Simulation summary

CaIr₂As₂ [P4/nmm, tetragonal]
functional: DFT-r2SCAN
R at λ = 450 nm: 40 %
R at λ = 550 nm: 51 %
R at λ = 633 nm: 54 %
R at λ = 650 nm: 54 %

Ba2MgFeO6 [Fm-3m]
functional: r²SCAN+U
R at λ = 450 nm: 32 %
R at λ = 550 nm: 35 %
R at λ = 633 nm: 28 %
R at λ = 650 nm: 26 %

Rh₂PdAl₃ [P4/mmm, tetragonal]
functional: DFT-r2SCAN
R at λ = 450 nm: 38 %
R at λ = 550 nm: 49 %
R at λ = 633 nm: 54 %
R at λ = 650 nm: 55 %

Hf₄Ru₃Ir [I4/mmm, tetragonal]
functional: DFT-r2SCAN
R at λ = 450 nm: 44 %
R at λ = 550 nm: 45 %
R at λ = 633 nm: 50 %
R at λ = 650 nm: 50 %

Y₆GaS₅ [C2/m, monoclinic]
functional: DFT-r2SCAN
R at λ = 450 nm: 31 %
R at λ = 550 nm: 35 %
R at λ = 633 nm: 40 %
R at λ = 650 nm: 41 %

LaAuAl₄ [Cmcm, orthorhombic]
functional: DFT-r2SCAN
R at λ = 450 nm: 61 %
R at λ = 550 nm: 60 %
R at λ = 633 nm: 62 %
R at λ = 650 nm: 62 %

Ni₇Ir₃Si₄ [C2/m, monoclinic]
functional: DFT-r2SCAN
R at λ = 450 nm: 51 %
R at λ = 550 nm: 56 %
R at λ = 633 nm: 58 %
R at λ = 650 nm: 58 %

La3Pd2Au9 [Immm]
functional: DFT-r2SCAN
R at λ = 450 nm: 46 %
R at λ = 550 nm: 48 %
R at λ = 633 nm: 50 %
R at λ = 650 nm: 50 %

PrPtSn [P6̄2m, hexagonal]
functional: DFT-r2SCAN
R at λ = 450 nm: 47 %
R at λ = 550 nm: 49 %
R at λ = 633 nm: 54 %
R at λ = 650 nm: 53 %

CeCoAl [C2/m, monoclinic]
functional: DFT-r2SCAN
R at λ = 450 nm: 46 %
R at λ = 550 nm: 50 %
R at λ = 633 nm: 50 %
R at λ = 650 nm: 50 %

BaCuP [Cmcm, orthorhombic]
functional: r²SCAN+rVV10
R at λ = 450 nm: 28 %
R at λ = 550 nm: 27 %
R at λ = 633 nm: 33 %
R at λ = 650 nm: 35 %

SrCa₂Mg₂In₂ [R3̄m, rhombohedral]
functional: DFT-r2SCAN
R at λ = 450 nm: 51 %
R at λ = 550 nm: 56 %
R at λ = 633 nm: 56 %
R at λ = 650 nm: 57 %